First-principles data

We ran r2SCAN+U on CoFLiO4S (P-1) and found that its energy separation to the next valence band of the same spin is 0.06 eV.
We ran r²SCAN on S in place of Si at the interface of TiN(001) on Si(001) (0.67×10¹⁴ per cm²) (remark: an idealized interface; this method failed its lab check) and found that its segregation energy relative to bulk silicon is -2.99 eV and its change in the conduction-band Schottky barrier with dopant segregation (doped − undoped) is 0.02 eV.